Crystal	Symmetry	Functional	Result
K₂P₃	Fmmm	a learned potential, quasi-harmonic to first order, on a structure that the potential relaxed and DFT didn't	MLIP-predicted CLTE at T = 300 K, averaged over the three axes 28.9 ×10⁻⁶ K⁻¹; average Grüneisen parameter at 300 K from a machine-learning potential 1.35; MLIP-predicted isochoric thermal pressure coefficient at 300 K 1.82 MPa/K; MLIP-predicted coefficient of thermal expansion αa at 300 K 39.7 ×10⁻⁶ K⁻¹; linear thermal expansion coefficient along the b axis at 300 K from a machine-learned potential 23.2 ×10⁻⁶ K⁻¹; αc (300 K, MLIP) 24.0 ×10⁻⁶ K⁻¹
TiVB4	P6/mmm	PET-OMAD, quasi-harmonic to first order (on a structure that the potential relaxed and DFT didn't)	MLIP-predicted CLTE at T = 300 K, averaged over the three axes 7.0 ×10⁻⁶ K⁻¹; average linear CTE (300–1000 K, MLIP) 9.5 ×10⁻⁶ K⁻¹; average Grüneisen parameter at 300 K from a machine-learning potential 1.57; MLIP-predicted coefficient of thermal expansion αa at 300 K 5.6 ×10⁻⁶ K⁻¹; linear thermal expansion coefficient along the b axis at 300 K from a machine-learned potential 5.6 ×10⁻⁶ K⁻¹; αc (300 K, MLIP) 9.6 ×10⁻⁶ K⁻¹
Ta₃Os₉Si₃B₂	P6̄2m	PET-OMAD, quasi-harmonic to first order (on a structure that the potential relaxed and DFT didn't)	MLIP-predicted CLTE at T = 300 K, averaged over the three axes 5.8 ×10⁻⁶ K⁻¹; average linear CTE (300–1000 K, MLIP) 6.3 ×10⁻⁶ K⁻¹; average Grüneisen parameter at 300 K from a machine-learning potential 1.86; MLIP-predicted coefficient of thermal expansion αa at 300 K 7.4 ×10⁻⁶ K⁻¹; linear thermal expansion coefficient along the b axis at 300 K from a machine-learned potential 7.4 ×10⁻⁶ K⁻¹; αc (300 K, MLIP) 2.4 ×10⁻⁶ K⁻¹
LuFeB₂	Pnma	a learned potential, quasi-harmonic to first order, on a structure that the potential relaxed and DFT didn't	MLIP-predicted CLTE at T = 300 K, averaged over the three axes 7.8 ×10⁻⁶ K⁻¹; average linear CTE (300–1000 K, MLIP) 9.1 ×10⁻⁶ K⁻¹; average Grüneisen parameter at 300 K from a machine-learning potential 1.32; MLIP-predicted isochoric thermal pressure coefficient at 300 K 3.73 MPa/K; MLIP-predicted coefficient of thermal expansion αa at 300 K 9.6 ×10⁻⁶ K⁻¹; linear thermal expansion coefficient along the b axis at 300 K from a machine-learned potential 6.9 ×10⁻⁶ K⁻¹
BaBiO2Cl	Cmcm	PET-OMAD, quasi-harmonic to first order (on a structure that the potential relaxed and DFT didn't)	MLIP-predicted CLTE at T = 300 K, averaged over the three axes 31.0 ×10⁻⁶ K⁻¹; MLIP-predicted coefficient of thermal expansion αa at 300 K 19.0 ×10⁻⁶ K⁻¹; linear thermal expansion coefficient along the b axis at 300 K from a machine-learned potential 65.3 ×10⁻⁶ K⁻¹; αc (300 K, MLIP) 8.7 ×10⁻⁶ K⁻¹
YRhGa₂	Cmcm	PET-OMAD, quasi-harmonic to first order, on a structure that the potential relaxed and DFT didn't	MLIP-predicted CLTE at T = 300 K, averaged over the three axes 12.2 ×10⁻⁶ K⁻¹; average Grüneisen parameter at 300 K from a machine-learning potential 1.55; MLIP-predicted isochoric thermal pressure coefficient at 300 K 3.49 MPa/K; MLIP-predicted coefficient of thermal expansion αa at 300 K -4.4 ×10⁻⁶ K⁻¹; linear thermal expansion coefficient along the b axis at 300 K from a machine-learned potential 8.4 ×10⁻⁶ K⁻¹; αc (300 K, MLIP) 32.4 ×10⁻⁶ K⁻¹
MgZn₁₂	I4/mmm	a learned potential, quasi-harmonic to first order, on a structure that the potential relaxed and DFT didn't	MLIP-predicted CLTE at T = 300 K, averaged over the three axes 29.8 ×10⁻⁶ K⁻¹; average Grüneisen parameter at 300 K from a machine-learning potential 2.45; MLIP-predicted isochoric thermal pressure coefficient at 300 K 6.29 MPa/K; MLIP-predicted coefficient of thermal expansion αa at 300 K 32.8 ×10⁻⁶ K⁻¹; linear thermal expansion coefficient along the b axis at 300 K from a machine-learned potential 32.8 ×10⁻⁶ K⁻¹; αc (300 K, MLIP) 23.9 ×10⁻⁶ K⁻¹
MgIrAl	F4̄3m	a learned potential, quasi-harmonic to first order, on a structure that the potential relaxed and DFT didn't	MLIP-predicted CLTE at T = 300 K, averaged over the three axes 8.6 ×10⁻⁶ K⁻¹; average linear CTE (300–1000 K, MLIP) 9.4 ×10⁻⁶ K⁻¹; average Grüneisen parameter at 300 K from a machine-learning potential 1.36; MLIP-predicted isochoric thermal pressure coefficient at 300 K 2.87 MPa/K; MLIP-predicted coefficient of thermal expansion αa at 300 K 8.6 ×10⁻⁶ K⁻¹; linear thermal expansion coefficient along the b axis at 300 K from a machine-learned potential 8.6 ×10⁻⁶ K⁻¹
LuYCo₄	F4̄3m	a learned potential, quasi-harmonic to first order, on a structure that the potential relaxed and DFT didn't	MLIP-predicted CLTE at T = 300 K, averaged over the three axes 12.3 ×10⁻⁶ K⁻¹; average linear CTE (300–1000 K, MLIP) 12.8 ×10⁻⁶ K⁻¹; average Grüneisen parameter at 300 K from a machine-learning potential 1.61; MLIP-predicted isochoric thermal pressure coefficient at 300 K 4.18 MPa/K; MLIP-predicted coefficient of thermal expansion αa at 300 K 12.3 ×10⁻⁶ K⁻¹; linear thermal expansion coefficient along the b axis at 300 K from a machine-learned potential 12.3 ×10⁻⁶ K⁻¹
Pr₂MgAu₅Hg₂	R3̄m	a learned potential, quasi-harmonic to first order, on a structure that the potential relaxed and DFT didn't	MLIP-predicted CLTE at T = 300 K, averaged over the three axes 17.1 ×10⁻⁶ K⁻¹; average Grüneisen parameter at 300 K from a machine-learning potential 2.58; MLIP-predicted isochoric thermal pressure coefficient at 300 K 4.92 MPa/K; MLIP-predicted coefficient of thermal expansion αa at 300 K 20.2 ×10⁻⁶ K⁻¹; linear thermal expansion coefficient along the b axis at 300 K from a machine-learned potential 20.2 ×10⁻⁶ K⁻¹; αc (300 K, MLIP) 10.9 ×10⁻⁶ K⁻¹
Li2CrO2F	P-3m1	a learned potential, quasi-harmonic to first order, on a structure that the potential relaxed and DFT didn't	MLIP-predicted CLTE at T = 300 K, averaged over the three axes 18.1 ×10⁻⁶ K⁻¹; average Grüneisen parameter at 300 K from a machine-learning potential 1.60; MLIP-predicted isochoric thermal pressure coefficient at 300 K 5.92 MPa/K; MLIP-predicted coefficient of thermal expansion αa at 300 K 13.9 ×10⁻⁶ K⁻¹; linear thermal expansion coefficient along the b axis at 300 K from a machine-learned potential 13.9 ×10⁻⁶ K⁻¹; αc (300 K, MLIP) 26.5 ×10⁻⁶ K⁻¹
LaRh5Pd2In9	Amm2	a learned potential, quasi-harmonic to first order, on a structure that the potential relaxed and DFT didn't	MLIP-predicted CLTE at T = 300 K, averaged over the three axes 12.1 ×10⁻⁶ K⁻¹; average linear CTE (300–1000 K, MLIP) 12.4 ×10⁻⁶ K⁻¹; average Grüneisen parameter at 300 K from a machine-learning potential 1.87; MLIP-predicted isochoric thermal pressure coefficient at 300 K 3.99 MPa/K; MLIP-predicted coefficient of thermal expansion αa at 300 K 12.5 ×10⁻⁶ K⁻¹; linear thermal expansion coefficient along the b axis at 300 K from a machine-learned potential 12.6 ×10⁻⁶ K⁻¹
HfTi2N	Cmmm	PET-OMat, quasi-harmonic to first order (on a structure that the potential relaxed and DFT didn't)	MLIP-predicted CLTE at T = 300 K, averaged over the three axes 7.3 ×10⁻⁶ K⁻¹; average linear CTE (300–1000 K, MLIP) 8.1 ×10⁻⁶ K⁻¹; average Grüneisen parameter at 300 K from a machine-learning potential 1.30; MLIP-predicted coefficient of thermal expansion αa at 300 K 6.8 ×10⁻⁶ K⁻¹; linear thermal expansion coefficient along the b axis at 300 K from a machine-learned potential 11.2 ×10⁻⁶ K⁻¹; αc (300 K, MLIP) 3.8 ×10⁻⁶ K⁻¹
MgIr₂Ga	Fm3̄m	a learned potential, quasi-harmonic to first order, on a structure that the potential relaxed and DFT didn't	MLIP-predicted CLTE at T = 300 K, averaged over the three axes 8.7 ×10⁻⁶ K⁻¹; average linear CTE (300–1000 K, MLIP) 9.2 ×10⁻⁶ K⁻¹; average Grüneisen parameter at 300 K from a machine-learning potential 1.95; MLIP-predicted isochoric thermal pressure coefficient at 300 K 5.29 MPa/K; MLIP-predicted coefficient of thermal expansion αa at 300 K 8.7 ×10⁻⁶ K⁻¹; linear thermal expansion coefficient along the b axis at 300 K from a machine-learned potential 8.7 ×10⁻⁶ K⁻¹
MgSn₂F₆	P2₁/c	a learned potential, quasi-harmonic to first order, on a structure that the potential relaxed and DFT didn't	MLIP-predicted CLTE at T = 300 K, averaged over the three axes 29.9 ×10⁻⁶ K⁻¹; average Grüneisen parameter at 300 K from a machine-learning potential 0.54; MLIP-predicted isochoric thermal pressure coefficient at 300 K 1.04 MPa/K
Na13Ca2U2P3	R-3m	PET-OMat, quasi-harmonic to first order, on a structure that the potential relaxed and DFT didn't	MLIP-predicted CLTE at T = 300 K, averaged over the three axes 39.9 ×10⁻⁶ K⁻¹; average Grüneisen parameter at 300 K from a machine-learning potential 1.10; MLIP-predicted isochoric thermal pressure coefficient at 300 K 1.27 MPa/K; MLIP-predicted coefficient of thermal expansion αa at 300 K 35.4 ×10⁻⁶ K⁻¹; linear thermal expansion coefficient along the b axis at 300 K from a machine-learned potential 35.4 ×10⁻⁶ K⁻¹; αc (300 K, MLIP) 48.9 ×10⁻⁶ K⁻¹
TbTeBr	Pnma	a learned potential, quasi-harmonic to first order, on a structure that the potential relaxed and DFT didn't	MLIP-predicted CLTE at T = 300 K, averaged over the three axes 14.7 ×10⁻⁶ K⁻¹; average Grüneisen parameter at 300 K from a machine-learning potential 1.89; MLIP-predicted isochoric thermal pressure coefficient at 300 K 2.85 MPa/K; MLIP-predicted coefficient of thermal expansion αa at 300 K 20.5 ×10⁻⁶ K⁻¹; linear thermal expansion coefficient along the b axis at 300 K from a machine-learned potential 6.4 ×10⁻⁶ K⁻¹; αc (300 K, MLIP) 17.1 ×10⁻⁶ K⁻¹
Nb₅B₃C	Cmcm	a learned potential, quasi-harmonic to first order, on a structure that the potential relaxed and DFT didn't	MLIP-predicted CLTE at T = 300 K, averaged over the three axes 5.1 ×10⁻⁶ K⁻¹; average linear CTE (300–1000 K, MLIP) 6.2 ×10⁻⁶ K⁻¹; average Grüneisen parameter at 300 K from a machine-learning potential 1.54; MLIP-predicted isochoric thermal pressure coefficient at 300 K 3.94 MPa/K; MLIP-predicted coefficient of thermal expansion αa at 300 K 3.9 ×10⁻⁶ K⁻¹; linear thermal expansion coefficient along the b axis at 300 K from a machine-learned potential 8.4 ×10⁻⁶ K⁻¹
ScZr	Pmma	PET-OMAD, quasi-harmonic to first order (on a structure that the potential relaxed and DFT didn't)	MLIP-predicted CLTE at T = 300 K, averaged over the three axes 6.8 ×10⁻⁶ K⁻¹; average Grüneisen parameter at 300 K from a machine-learning potential 0.80; MLIP-predicted coefficient of thermal expansion αa at 300 K -1.0 ×10⁻⁶ K⁻¹; linear thermal expansion coefficient along the b axis at 300 K from a machine-learned potential 1.4 ×10⁻⁶ K⁻¹; αc (300 K, MLIP) 20.0 ×10⁻⁶ K⁻¹
Ca4Rh7P6	Im-3m	a learned potential, quasi-harmonic to first order, on a structure that the potential relaxed and DFT didn't	MLIP-predicted CLTE at T = 300 K, averaged over the three axes 11.4 ×10⁻⁶ K⁻¹; average linear CTE (300–1000 K, MLIP) 12.2 ×10⁻⁶ K⁻¹; average Grüneisen parameter at 300 K from a machine-learning potential 1.93; MLIP-predicted isochoric thermal pressure coefficient at 300 K 4.58 MPa/K; MLIP-predicted coefficient of thermal expansion αa at 300 K 11.4 ×10⁻⁶ K⁻¹; linear thermal expansion coefficient along the b axis at 300 K from a machine-learned potential 11.4 ×10⁻⁶ K⁻¹
CsKTl₂Pb₂	P4mm	a learned potential, quasi-harmonic to first order, on a structure that the potential relaxed and DFT didn't	MLIP-predicted CLTE at T = 300 K, averaged over the three axes 28.2 ×10⁻⁶ K⁻¹; average Grüneisen parameter at 300 K from a machine-learning potential 1.29; MLIP-predicted isochoric thermal pressure coefficient at 300 K 1.42 MPa/K; MLIP-predicted coefficient of thermal expansion αa at 300 K 30.0 ×10⁻⁶ K⁻¹; linear thermal expansion coefficient along the b axis at 300 K from a machine-learned potential 30.0 ×10⁻⁶ K⁻¹; αc (300 K, MLIP) 24.6 ×10⁻⁶ K⁻¹
dolomite-type SrSn(BO₃)₂	R3̄	PET-OMAD, quasi-harmonic to first order (on a structure that the potential relaxed and DFT didn't)	MLIP-predicted CLTE at T = 300 K, averaged over the three axes 0.4 ×10⁻⁶ K⁻¹; average linear CTE (300–1000 K, MLIP) 1.5 ×10⁻⁶ K⁻¹; average Grüneisen parameter at 300 K from a machine-learning potential 0.06; MLIP-predicted coefficient of thermal expansion αa at 300 K 4.1 ×10⁻⁶ K⁻¹; linear thermal expansion coefficient along the b axis at 300 K from a machine-learned potential 4.1 ×10⁻⁶ K⁻¹; αc (300 K, MLIP) -6.9 ×10⁻⁶ K⁻¹
NaCdBi	F4̄3m	PET-OMAD, quasi-harmonic to first order (on a structure that the potential relaxed and DFT didn't)	MLIP-predicted CLTE at T = 300 K, averaged over the three axes 24.4 ×10⁻⁶ K⁻¹; average Grüneisen parameter at 300 K from a machine-learning potential 1.66; MLIP-predicted coefficient of thermal expansion αa at 300 K 24.4 ×10⁻⁶ K⁻¹; linear thermal expansion coefficient along the b axis at 300 K from a machine-learned potential 24.4 ×10⁻⁶ K⁻¹; αc (300 K, MLIP) 24.4 ×10⁻⁶ K⁻¹
HoScB₄	Pmmm	a learned potential, quasi-harmonic to first order, on a structure that the potential relaxed and DFT didn't	MLIP-predicted CLTE at T = 300 K, averaged over the three axes 6.3 ×10⁻⁶ K⁻¹; average linear CTE (300–1000 K, MLIP) 8.1 ×10⁻⁶ K⁻¹; average Grüneisen parameter at 300 K from a machine-learning potential 1.29; MLIP-predicted isochoric thermal pressure coefficient at 300 K 3.35 MPa/K; MLIP-predicted coefficient of thermal expansion αa at 300 K 5.3 ×10⁻⁶ K⁻¹; linear thermal expansion coefficient along the b axis at 300 K from a machine-learned potential 6.3 ×10⁻⁶ K⁻¹